Calculated properties

DFT (r2SCAN) gives LaTi3PbBi3 (Fmmm) a net moment of 0.00 μB per formula unit. r2SCAN+rVV10 gives defect chalcopyrite mercury indium selenide a net magnetic moment of 0.00 μB/formula unit. DFT (r2SCAN) gives boron trioxide (#174) a total spin moment per formula unit of 0.00 μB. DFT (PBEsol) gives BaCr$_2$Sb$_2$S (#123) (remark: another spin order may be lower) a magnetic moment of 6.92 μB per formula unit. DFT (r2SCAN) predicts that Co21PdAl17Te2 (P3m1) (remark: the magnetic order is undecided) has a total spin moment of 11.22 μB per formula unit. DFT (r2SCAN) gives Cd$_2$WVN$_4$ (#187) (remark: another spin order may be lower) a net moment of 0.89 μB per formula unit. r2SCAN+rVV10 predicts that lithium magnesium germanate (#10) has a magnetic moment of 0.00 μB/formula unit. DFT (r2SCAN) gives indium arsenide (#55) a magnetic moment of 0.00 μB per formula unit. DFT (PBE) gives K2MnCrSe4 (I-4) a total magnetic moment per formula unit of 7.00 μB. r2SCANh predicts that LiNbN$_2$ (#43) has a net moment of 0.00 μB per formula unit. DFT (PBE) predicts that thortveitite-type In2Ge2O7 (C2/m) has a total spin moment of 0.00 μB per formula unit. r2SCAN+U gives K2PuNb3O12 (R-3m, No. 166) a total magnetic moment of 0.00 μB/formula unit. DFT (r2SCAN) predicts that Ti$_3$BC (#63) has a net moment of 0.00 μB/formula unit. DFT (r2SCAN) gives GaMo3N5 (Cm) (remark: the magnetic order is undecided) a net moment of 0.16 μB per formula unit. r2SCANh predicts that Sr2Bi2ZnTi3O12 (Cm) has a net moment of 0.00 μB per formula unit. DFT (r2SCAN) predicts that lanthanum disilicide (#191) has a net magnetic moment of 0.00 μB/formula unit.